r2SCAN+rVV10 gives monoclinic La2Zn3P4 (No. 11) a ΔEf of -0.97 eV per atom. DFT-r2SCAN predicts that Sr2Fe2As2N (C2/m) has a ΔEf of -0.89 eV per atom. r2SCAN+U+rVV10 predicts that trigonal AuCr2SbO4 (No. 143) has a ΔEf of -1.75 eV per atom. MACE-MPA-0 (machine-learned potential) predicts that tetragonal Nb2Co4AlGa (No. 123) (SL with (m, n) = (1, 1)) has a ΔEf of -0.36 eV per atom. r2SCAN+rVV10 gives orthorhombic BiInSe3 (No. 62) a ΔEf of -0.56 eV per atom. r2SCAN+rVV10 predicts that YO(NO3) (Pcca) has a ΔEf of -1.90 eV per atom. DFT-PBEsol gives orthorhombic CaY4AgAlBi (No. 69) a ΔEf of -0.47 eV per atom. DFT-r2SCAN gives tetragonal TlYCu2F8 (No. 97) a ΔEf of -2.71 eV per atom. r2SCAN+SOC gives orthorhombic Ti3MoIn2 (No. 65) a ΔEf of -0.26 eV per atom. r2SCAN+rVV10 predicts that triclinic InO(NO3) (No. 2) has a ΔEf of -0.92 eV per atom. DFT-r2SCAN predicts that Y2NBi (P4/nmm) has a ΔEf of -1.52 eV per atom. r2SCAN+U gives K4Pu2Br9 (P-3c1) a ΔEf of -1.99 eV per atom. DFT-r2SCAN gives cubic MnCoNiSi (No. 216) a ΔEf of -0.46 eV per atom. r2SCAN+U gives monoclinic Sr12Zn2Co6O25 (No. 12) a ΔEf of -2.25 eV per atom. Experiment gives SnS (Pnma) a formation enthalpy of -100 kJ/mol (298 K). DFT-r2SCAN predicts that cubic SnS (No. 221) has a ΔEf of -0.09 eV per atom. As measured, BeBr2 (Ibam) has a formation enthalpy of -88.4 kcal/mol (298 K). AM05 predicts that orthorhombic BeBr2 (No. 72) (remark: it relaxed far from the starting structure) has a ΔEf of -1.02 eV per atom. r2SCAN+U gives monoclinic Li4PbMnO6 (No. 5) a ΔEf of -1.90 eV per atom. DFT-r2SCAN predicts that rhombohedral ordered Na0.5Li0.5F (No. 166) has a ΔEf of -3.02 eV per atom. r2SCAN+rVV10 predicts that monoclinic Sr6Cd2O (No. 14) has a ΔEf of -0.77 eV per atom. vdW-DF-cx predicts that rhombohedral Zr2Al4C5 (No. 166) has a ΔEf of -0.46 eV per atom. MACE-MPA-0 (machine-learned potential) predicts that hexagonal NbIrSi (No. 189) has a ΔEf of -0.76 eV per atom. DFT-r2SCAN predicts that rhombohedral Mg13Se7S6 (No. 166) has a ΔEf of -1.55 eV per atom. vdW-DF3-opt2 gives trigonal La4Ir2I3 (No. 164) a ΔEf of -1.16 eV per atom. DFT-PBEsol gives Hf2TaNb3N6 (R32) a ΔEf of -1.46 eV per atom.